Computed values

C6H5AgN2O2S (P21/c)
functional: DFT-HSE06
theoretical direct band gap: 3.59 eV
theoretical E_g^SOC: 3.52 eV

GeS (Imm2)
functional: r2SCAN+rVV10 shifted to the HSE06 gap
theoretical absorption onset relative to the band gap: 1.16 eV
absorption threshold for vertical transitions at α = 10 μm⁻¹: 2.84 eV
direct-transition absorption coefficient α(589 nm): 1.4 per μm
theoretical maximum power conversion efficiency of a 0.5 μm thick solar cell from direct absorption: 6.9 %

V2Co2GaSb (I-42d), at 300 K
functional: DFT-r2SCAN
50% thermal conductivity accumulation frequency at 100 nm grain size: 92 cm-1
90% thermal conductivity accumulation frequency at 100 nm grain size: 212 cm-1

antiperovskite Ti3AlN(111) on palmierite-type Sr3V2O8(0001)
functional: r2SCAN+rVV10
remark: this method failed a lab check: work of separation
work of interfacial separation: 1.61 J/m2

Ga2AlTe3 (C2/m), +2.4% uniaxial strain along [010]
functional: rVV10
lowest ω_opt(Γ) (< 0 if imaginary): 39.80 cm-1

NiAlS2 (I212121)
functional: r2SCAN+U and HSE06
elastic stiffness C46: 3.3 GPa

SrB2C2 (I4/mcm)
functional: DFT-r2SCAN
optical dielectric constant: 11.7
ionic dielectric constant: 6.10
refractive index (RI): 3.42
double refraction: 1.103
normal-incidence reflectance below the band gap: 0.300
electronic polarisability: 11.0 Å³ per formula unit

C14H12N2O3S (P-1)
functional: r2SCAN+rVV10
average net Bader charge per C atom: 0.16 e
average net Bader charge per H atom: 0.12 e
average net Bader charge per O atom: -1.32 e
average net Bader charge per N atom: -1.36 e
average net Bader charge per S atom: 3.11 e

Na2Mn2CrS6 (C2/m)
functional: DFT-r2SCAN
NN Mn–S separation: 2.37 Å
NN Cr–S separation: 2.40 Å
NN Na–S separation: 2.83 Å

BaRh4As12 (Im-3)
functional: DFT-r2SCAN
formation enthalpy: -0.57 eV atom⁻¹

YScAg2 (P4/mmm)
functional: DFT-r2SCAN
electric field gradient (EFG) V_zz at silver nuclei: 3.52 ×10²¹ V/m²
silver electric field gradient (EFG) asymmetry parameter: 0.94

LaNiPt2Al4 (R-3m)
functional: DFT-r2SCAN
ρλ along the worst axis: 21.6 ×10⁻¹⁶ Ω m²

VNi3 on InGaAs2(001)
functional: r2SCAN with HSE06 band edges
remark: this method failed its lab check
electron Schottky barrier: -0.02 eV
hole Schottky barrier: 0.54 eV

C6H3Cl3 (C2/c), -1.6% biaxial strain in the (001) plane
functional: GW (G₀W₀@r2SCAN)
theoretical E_g^dir: 6.360 eV

SrFeZnP (P4/nmm)
functional: r2SCAN+rVV10
formation enthalpy: -0.53 eV atom⁻¹

HfTi2Al3 (Cmmm)
functional: DFT-r2SCAN
ρλ along the worst axis: 22.9 ×10⁻¹⁶ Ω m²

Na5SrTaP4 (Cc)
functional: DFT-r2SCAN
Ta 5d orbital occupancy per atom: 3.9
P 3p orbital occupancy per atom: 4.4
normalized first moment of the occupied P 3p projected density of states about the VBM: -1.38 eV

GaAlN2 (C2/m)
functional: PET-OMAD-S (machine-learned potential)
V/N: 8.9 Å^3/atom

Cs2NpCl4F2 (I4/mmm)
functional: r2SCAN+U
E_hull: 38 meV per atom
mass per unit volume: 3.92 g cm⁻³

In2Te5 (I4/m)
functional: HSE12s
lowest ω_opt(Γ) (< 0 if imaginary): 46.07 cm-1

C6H16B10 (P-1)
functional: r2SCAN+rVV10
average net Bader charge per C atom: -0.44 e
average net Bader charge per H atom: -0.35 e
average net Bader charge per B atom: 0.83 e

CoAgCu4 (C2/m), 2 + 2 superlattice
functional: DFT-PBEsol
electronic density of states near the Fermi level (within about 0.4 eV): 0.683 states/eV per atom
spin polarization near the Fermi level: -51.32 %
largest atomic spin magnetic moment: 1.576 Bohr magnetons

stannite-type Cu2MgSnSe4
functional: DFT-r2SCAN
bulk modulus: 59 GPa

CsCl-type RuSi (Pm-3m), dilute Cr dopant
functional: DFT-r2SCAN
remark: it replaces Si
ΔH_sol at saturation: 0.01 eV
solute relaxation volume: 1.2 Å³ per solute atom
impurity moment μ_imp: 2.6 Bohr magnetons